Calculations on neutral antisite Ag on the Al sublattice (site 1 of 2) in Al2AgLiSe4 (I-4, tetragonal) (pure-element reservoirs, 32-atom supercell) with MS0 (remark: doubtful: it includes the strain energy of another functional's geometry) yield a defect formation energy of 3.97 eV.
Calculations on a neutral Au vacancy in Cu2AuRh (P4/mmm, tetragonal) (32-site supercell) with r²SCAN yield a density of states within about 0.4 eV of the Fermi energy of 0.950 states/eV per atom.
Calculations on BiK2Cs4As (P-6m2, hexagonal) with r2SCAN shifted to the HSE06 gap+SOC yield a theoretical absorption onset energy minus bandgap of 0.35 eV, a photon energy at which the direct absorption coefficient reaches 10 μm⁻¹ of 1.39 eV, a linear absorption coefficient (direct transitions, 589 nm) of 22 per μm and an ideal solar conversion efficiency of a 0.5 micron thick PV cell without phonon-assisted absorption of 6.2 %.
With r2SCAN+rVV10, we obtain for Bi5SnY8 (I-4, tetragonal) a site-projected magnetic moment of Sn of -0.08 Bohr magnetons.
With r²SCAN, we obtain for AlMgCa14 (Amm2, orthorhombic) a modulus of the aluminum nuclear quadrupole coupling e²Qq/h of 4.47 MHz and a highest-frequency Al NQR line of 1.33 MHz.
Calculations on PdVHf2 (P4/mmm, tetragonal) with r²SCAN yield a shear modulus G of 50.0 GPa, an elastic modulus (E) of 134 GPa, a Poisson ratio of 0.34, a mass per unit volume of 11.9 g/cm³, a bulk modulus −V(∂P/∂V) of 138 GPa and a Ranganathan–Ostoja-Starzewski anisotropy index of 0.13.
With r²SCAN, we obtain for Ir3Ru3Cr2 (Pm, monoclinic) an absolute value of the spin moment μ_S at the Cr site (SOC included) of 2.31 Bohr magnetons, an absolute value of the spin moment μ_S at the Ru site (SOC included) of 0.72 Bohr magnetons, an absolute value of the spin moment μ_S at the Ir site (SOC included) of 0.33 Bohr magnetons and a net spin moment with SOC of 1.63 μB per formula unit.
Calculations on SnLa2MgO6 (R-3, rhombohedral) with WC yield an E_form of -2.99 eV/atom.